Calculated properties

Calculations on thortveitite-type lutetium pyrosilicate with DFT (r2SCAN) yield a volume of the unit cell (Z = 2) of 275.9 Å³ and a volume per atom of 12.54 Å³.

With vdW-DF3-opt2, we obtain for HfSnS2Se2 in Cm a volume of the unit cell (Z = 2) of 292.8 Å³ and a volume per atom of 24.40 Å³.

Calculations on CaGaF5 in C2/c with DFT (r2SCAN) yield a volume of the unit cell of 390.9 Å³ and a number of atoms in the cell of 28.

With PBEsol+SOC, we obtain for Mg5PdSn in P4/mmm a volume of the unit cell (7 atoms) of 147.0 Å³ and a volume per atom of 21.00 Å³.

Calculations on LiMg2Hg2 in P4/mbm with DFT (r2SCAN) yield a volume of the unit cell of 212.7 Å³ and a number of atoms in the cell of 10.

Calculations on Ti4VC5 in R-3m with DFT (PBE) yield a volume of the unit cell (hexagonal axes, Z = 3) of 297.5 Å³ and a volume per atom of 9.915 Å³.

Calculations on CaPbF6 in R-3 with r²SCAN+rVV10 yield a volume of the unit cell (hexagonal axes, 24 atoms) of 371.8 Å³ and a volume per atom of 15.49 Å³.

Calculations on MnZnSe2 in P-6m2 with DFT (PBEsol) yield a volume of the unit cell (4 atoms) of 90.26 Å³.

With DFT (r2SCAN), we obtain for BeZnSnGeP4 in I-4 a volume of the unit cell of 319.4 Å³ and a number of formula units Z of 2.

Calculations on CaCu in P6_3/mmc with SevenNet-l3i5 (machine-learned potential) yield a volume of the unit cell (8 atoms) of 218.0 Å³ and a volume per atom of 27.25 Å³.

Calculations on MgPdCuGe in F-43m with SCAN yield a volume of the unit cell of 230.6 Å³ and a number of formula units Z of 4.

Calculations on Cs2CdCl2Br2 in I4/mmm with PET-OMAD-S (machine-learned potential) yield a volume of the unit cell of 484.5 Å³ and a number of formula units Z of 2.

Calculations on Cd5ZnSe5Te in P3 with PET-OMat-S (machine-learned potential) yield a volume of the unit cell (12 atoms) of 356.9 Å³.

With MACE-MPA-0+D3(BJ) (machine-learned potential), we obtain for BiAlO3 in R3m a volume of the unit cell (hexagonal axes) of 393.1 Å³ and a number of atoms in the cell of 30.

With PET-OMAD-S (machine-learned potential), we obtain for LaPtSi3 in I4mm a volume of the unit cell (10 atoms) of 178.3 Å³.

Calculations on MgZn2HgSe4 in Pmm2 with MACE-MPA-0 (machine-learned potential) yield a volume of the unit cell (8 atoms) of 210.0 Å³.

Calculations on Ir2SnTe in Pmmn with DFT (r2SCAN) yield a volume of the unit cell (8 atoms) of 158.0 Å³.

Calculations on CoHfSnO6 in P-1 with r²SCAN+U+rVV10 yield a volume of the unit cell (72 atoms) of 830.2 Å³ and a volume per atom of 11.53 Å³.

Calculations on Co2Ni2SiGe in Pm with DFT (PBEsol) yield a volume of the unit cell of 130.1 Å³, a number of formula units Z of 2 and a volume per atom of 10.84 Å³.

Calculations on Cd7Se3Te4 in R3m with PBEsol+D3 yield a volume of the unit cell (hexagonal axes, 42 atoms) of 1266 Å³.

Calculations on PbSn4Te5 in R-3m with DFT (PBEsol) yield a volume of the unit cell (hexagonal axes, 30 atoms) of 947.1 Å³ and a volume per atom of 31.57 Å³.

Calculations on VWSe2Te2 in P3m1 with rev-vdW-DF2 yield a volume of the unit cell of 136.8 Å³ and a number of formula units Z of 1.

With PBE+D3(BJ), we obtain for Bi2Sb4Te5Se in P3m1 a volume of the unit cell (12 atoms) of 374.3 Å³.

Calculations on cristobalite-type PNO in I2_12_12_1 with DFT (PBEsol) yield a volume of the unit cell (12 atoms) of 151.0 Å³.

Calculations on SnSSe in P6_3mc with rVV10 yield a volume of the unit cell (Z = 2) of 151.2 Å³ and a volume per atom of 25.21 Å³.

Calculations on B2 ScCu in Pm-3m with AM05 yield a volume of the unit cell of 32.63 Å³ and a number of formula units Z of 1.

Calculations on GaHfS3 in P3m1 with r²SCAN+rVV10 yield a volume of the unit cell of 222.1 Å³ and a number of atoms in the cell of 10.

Calculations on BaIrGe2 in R-3m with DFT (PBEsol) yield a volume of the unit cell (hexagonal axes) of 268.3 Å³ and a number of atoms in the cell of 12.

With r²SCAN+rVV10, we obtain for TlLuCdTe3 in Cmcm a volume of the unit cell (24 atoms) of 764.4 Å³.

Calculations on ZrSi3CGe3 in Pmm2 with DFT (r2SCAN) yield a volume of the unit cell (Z = 1) of 156.9 Å³.

With r²SCAN+rVV10, we obtain for PrGaTe2 in Pmc2_1 a volume of the unit cell of 485.6 Å³ and a number of formula units Z of 4.

With DFT (r2SCAN), we obtain for Ti4AlSb2 in I4/mcm a volume of the unit cell of 546.3 Å³, a number of formula units Z of 4 and a volume per atom of 19.51 Å³.